| crystal | symmetry | system | theory | result |
|---|---|---|---|---|
| PbCdSeTe | P1 | neutral Te-on-Cd antisite (site 2 of 3), 36-atom cell | rVV10 | average outward displacement of the defect's nearest neighbors 0.386 Å; displacement d_max of the most displaced host atom 0.827 Å |
| SnTiSe2 | R-3m | - | r2SCAN | N(EF) including spin-orbit coupling 0.46 per eV per atom |